Simulation summary

With r2SCAN+rVV10 shifted to the HSE06 gap, we obtain for MgCdZn2Se4 (I-42m) a theoretical onset above band gap of 0.04 eV, an onset of direct absorption at 10 per μm of 3.68 eV, a direct absorption at 589 nm of 0.00 per μm and an efficiency of an ideal solar cell 0.5 μm thick by direct absorption of 12.7 %.

With r2SCAN shifted to the HSE06 gap, we obtain for K2Tl2MnO6 (C2/m) a theoretical onset above band gap of 0.41 eV, an onset of direct absorption at 10 per μm of 3.45 eV, a direct absorption at 589 nm of 0.00 per μm and an efficiency of an ideal solar cell 0.5 μm thick by direct absorption of 4.6 %.